DFT results

Compound	Symmetry	Functional	Result
rubidium hexafluoronickelate(IV)	Fm-3m, cubic	HSE	computed E_g^dir 4.69 eV
LaPt2As2	I4/mmm, tetragonal	r²SCAN	La 5d contribution to N(E_F) in states per eV per La atom 0.47; La 4f contribution to N(E_F) in states per eV per La atom 0.14; Pt 5d contribution to N(E_F) in states per eV per Pt atom 0.35; As 4s contribution to N(E_F) in states per eV per As atom 0.054; As 4p contribution to N(E_F) in states per eV per As atom 0.38